Calculated properties

PBEsol run on Mn2CoNiGe2 [P-6m2, no. 187] (remark: other calculations of this phase find no net moment) finished: total magnetic moment per formula unit = 5.49 μB
RPBE run on fct FePt finished: total magnetic moment per formula unit = 3.37 μB
rev-vdW-DF2 run on Nb3Se2 [I4/mmm, no. 139] finished: total magnetic moment per formula unit = 0.00 μB
PBEsol run on ZrMnFe [Amm2] finished: total magnetic moment per formula unit = 0.00 μB
PBEsol run on ThRu2P2 [P-3m1, no. 164] finished: total magnetic moment per formula unit = 0.00 μB
HSEsol run on SrSm2Se4 [I-42d, no. 122] (remark: 4f moments left out) finished: total magnetic moment per formula unit = 0.00 μB
HISS run on WC-type VC (remark: another spin order may be lower) finished: total magnetic moment per formula unit = 0.95 μB
r2SCAN+U run on Cs3MnF7 [P4/mbm, no. 127] finished: total magnetic moment per formula unit = 3.00 μB
r²SCAN run on FeCo4Al [C2/m, no. 12] finished: total magnetic moment per formula unit = 9.7 μB
r²SCAN run on Ba3Dy2O6 [I4/mmm, no. 139] (remark: 4f moments left out) finished: total magnetic moment per formula unit = 0.00 μB
r2SCAN+U run on Mg2ZrO4 [P4_122, no. 91] finished: total magnetic moment per formula unit = 0.00 μB
r2SCAN0 run on CeIr2 [Fd-3m, no. 227] finished: total magnetic moment per formula unit = 0.94 μB